Calculated properties

| formula | space group | case | theory | result |
|---|---|---|---|---|
| BaGaSbF | P4/nmm, No. 129 | - | r2SCAN+rVV10 | states at Fermi level with spin-orbit coupling 0.17 per eV per atom |
| AgNb3O8 | C2/c, No. 15 | - | DFT-r2SCAN | mean electronic relative permittivity 5.797; long-wavelength refractive index (mean over directions) 2.408 |
| scheelite strontium tungstate | I41/a, No. 88 | under uniaxial strain of +1.5% in the [110] direction | MACE-MPA-0 (machine-learned potential) | energy relative to the unstrained cell 0.853 meV/atom; uniaxial stress, positive in tension 1.163 GPa |
| BaAgZnBi2 | I-4m2 | - | r2SCAN+rVV10 | density 8.37 g/cm³ |
| SrAs(10-10)/CaTa4O11(10-12) interface | - | - | r2SCAN+rVV10 | shortest distance across 2.36 Å |
| Sc2Ru3Al | P63/mmc, No. 194 | - | DFT-r2SCAN | site moments (Sc) -0.14 μB; site moments (Ru) 0.80 μB |
| Sc8Ti | I4/mmm | - | DFT-r2SCAN | magnetisation 0.076 T; spin polarisation at Fermi level 26 % |
| Ga3BN3P | P3m1 | - | PBEsol+D3(BJ)-ATM | lowest optical phonon at the zone centre (negative if imaginary) 97.16 cm⁻¹ |